Simulation summary

TiPN3 in Amm2, evaluated at temperature T = 300 K | r²SCAN | median heat-carrier MFP: 19 nm | median group velocity of heat-carrying phonons: 5.5 km s⁻¹ | median τph (heat carriers): 2.9 ps
SrIn2As2 in P63/mmc | HSE | bulk modulus: 50 GPa
Cs2LiCeCl6 in Fm-3m | r²SCAN+U | volume magnetization μ0M: 0.038 T
GaBP2 in P-4m2, +0.5% uniaxial strain along [001] | r²SCAN | mean lateral strain ε_lat: -0.123 %
Cu2S in Pn-3m | GGA-PBEsol | lowest zone-center optical phonon frequency (negative if imaginary): -40.43 cm^-1
Co5In in Cmmm | r²SCAN | hyperbolic spectral bandwidth Δ(ħω): 0.00 eV | mean imaginary part of the interband dielectric function from 800 to 2500 nm: 28
Mg3BN3 (magnesium boron nitride) in P4/mmm, Mn_Mg (5-fold site), 1 in every 24 substituted | DD-RSH-CAM | calculated largest gap near EF: 1.777 eV | calculated HOMO-LUMO gap: 1.777 eV | cell spin magnetic moment: 5 Bohr magnetons | largest on-site spin moment: 4.546 Bohr magnetons
BaNiF4 in Cmc21, neutral Ba vacancy, Ba-rich | r²SCAN+U | change in total magnetic moment: 0.0 Bohr magnetons
Mg3Si9B36C in R3m, evaluated at temperature T = 300 K | r²SCAN | CV/V: 2.24 MJ/(m³ K)
sulvanite Cu3VS4 in P-43m, interstitial H, in the growth that favours it most | r²SCAN with HSE06 band edges | formation energy with the Fermi level at midgap: 1.95 eV
Ba3BiI3 in Pm-3m | r²SCAN+rVV10 | distance between the nearest barium and bismuth atoms: 3.51 angstrom | distance between the nearest barium and iodine atoms: 3.51 angstrom
thiospinel CuZr2S4 | r²SCAN+rVV10 | calculated band-gap energy: 0.0 eV